DFT results

[r²SCAN+U] hexagonal silver cobaltite (AgCoO2) (space group P6_3/mmc): net magnetization = 0.00 μB/atom
[r2SCAN] trigonal Ag3ReO5 (space group P-3): net magnetization = 0.00 μB/atom